DFT results

ScZrCuZn (F$\bar{4}$3m)
functional: r2SCAN
G: 41.3 GPa
Young's modulus of elasticity: 109 GPa
transverse contraction ratio: 0.32
mass per unit volume: 6.18 g/cm3
hydrostatic bulk modulus: 102 GPa
universal anisotropy index A^U: 1.1